Calculated properties

zircon-type YAsO4 (space group I41/amd), vacancy on the oxygen sublattice, in the growth that favours it most
functional: r2SCAN with HSE06 band edges
remark: further charges may be stable
charge-state +2 formation energy (EF at the VB maximum): -2.98 eV
charge-state +1 formation energy (EF at the VB maximum): -1.25 eV
charge-state 0 formation energy (EF at the VB maximum): 0.56 eV

monoclinic AgHfO(AsO4) (space group C2/c), vacancy on the oxygen sublattice, site 4e at 0 0.07 0.25, in equilibrium with the phases into which the crystal would decompose
functional: r2SCAN with HSE06 band edges
remark: further charges may be stable; The perfect crystal gains by a distortion that a defect or a carrier set off in another calculation, so it is probably unstable at 0 K, and these numbers are for the undistorted form
charge-state +2 formation energy (EF at the VB maximum): -0.88 eV
charge-state +1 formation energy (EF at the VB maximum): 1.68 eV
charge-state 0 formation energy (EF at the VB maximum): 4.35 eV

rhombohedral BiSb3Te6 (space group R-3m), vacancy on the antimony sublattice, in the growth that favours it most
functional: r2SCAN+rVV10 with HSE06 band edges
charge-state +1 formation energy (EF at the VB maximum): 1.23 eV
charge-state 0 formation energy (EF at the VB maximum): 0.93 eV
charge-state -1 formation energy (EF at the VB maximum): 0.93 eV
charge-state -2 formation energy (EF at the VB maximum): 0.94 eV
charge-state -3 formation energy (EF at the VB maximum): 0.94 eV

monoclinic C4H4CaO6 (space group C2/c), chlorine substituting for oxygen, site 8f at 0.1 0.46 0.8, in equilibrium with the phases into which the crystal would decompose
functional: r2SCAN+rVV10 with HSE06 band edges
charge-state +1 formation energy (EF at the VB maximum): -0.74 eV
charge-state 0 formation energy (EF at the VB maximum): 2.91 eV

tetragonal ErBi2O4Cl (space group P4/mmm), vacancy on the bismuth sublattice, in the growth that favours it most
functional: r2SCAN with HSE06 band edges
remark: further charges may be stable
charge-state +3 formation energy (EF at the VB maximum): 2.23 eV
charge-state +2 formation energy (EF at the VB maximum): 2.33 eV
charge-state +1 formation energy (EF at the VB maximum): 3.10 eV
charge-state 0 formation energy (EF at the VB maximum): 4.21 eV
charge-state -1 formation energy (EF at the VB maximum): 5.61 eV
charge-state -2 formation energy (EF at the VB maximum): 6.32 eV

CeSiO4 (space group I41/amd), Al on Si's site, in the growth that favours it most
functional: r2SCAN with HSE06 band edges
charge-state +1 formation energy (EF at the VB maximum): 2.70 eV
charge-state 0 formation energy (EF at the VB maximum): 2.70 eV
charge-state -1 formation energy (EF at the VB maximum): 3.14 eV

alpha-CuGaO2, interstitial copper, in the growth that favours it most
functional: r2SCAN with HSE06 band edges
charge-state +1 formation energy (EF at the VB maximum): 1.35 eV
charge-state 0 formation energy (EF at the VB maximum): 3.72 eV

tetragonal Mg2B24C (space group P-4n2), phosphorus substituting for carbon, in the growth that favours it most
functional: r2SCAN with HSE06 band edges
charge-state +1 formation energy (EF at the VB maximum): -0.44 eV
charge-state 0 formation energy (EF at the VB maximum): 2.90 eV

monoclinic YSnF7 (space group P21/c), tin on the yttrium site, in the growth that favours it most
functional: r2SCAN with HSE06 band edges
charge-state +1 formation energy (EF at the VB maximum): -4.23 eV
charge-state -1 formation energy (EF at the VB maximum): 5.91 eV

monoclinic C18H32CdN6O8 (space group C2), vacancy on the carbon sublattice, site 4c at 0.16 0.72 0.32, in equilibrium with the phases into which the crystal would decompose
functional: r2SCAN+rVV10 with HSE06 band edges
remark: further charges may be stable
charge-state 0 formation energy (EF at the VB maximum): 0.61 eV

tetragonal SrHfO3, vacancy on the strontium sublattice, in the growth that favours it most
functional: r2SCAN with HSE06 band edges
remark: The perfect crystal gains by a distortion that a defect or a carrier set off in another calculation, so it is probably unstable at 0 K, and these numbers are for the undistorted form
charge-state +2 formation energy (EF at the VB maximum): 3.36 eV
charge-state 0 formation energy (EF at the VB maximum): 4.34 eV
charge-state -1 formation energy (EF at the VB maximum): 4.40 eV
charge-state -2 formation energy (EF at the VB maximum): 5.44 eV

Ga5As3S3 (space group Pmm2), interstitial H, in the growth that favours it most
functional: r2SCAN with HSE06 band edges
charge-state +1 formation energy (EF at the VB maximum): 0.00 eV
charge-state -1 formation energy (EF at the VB maximum): 2.94 eV